Calculated properties

- 6H-H₃MgRb: r²SCAN theoretical Kane energy at the minimum direct band gap 0.00 eV
- InNi₂O₆Sb (space group No. 146), gap: HSE06, wavelength: 589, thickness: 500: r²SCAN+U theoretical Kane energy at the minimum direct band gap 0.28 eV
- BLiO₈Si₃ (space group No. 1), gap: HSE06, wavelength: 589, thickness: 500: r²SCAN theoretical Kane energy at the minimum direct band gap 0.04 eV